DFT results

## orthorhombic LiP3 in I212121
r2SCAN+rVV10 results
conventional cell volume (16 atoms): 323.2 Å³
volume per atom: 20.20 Å³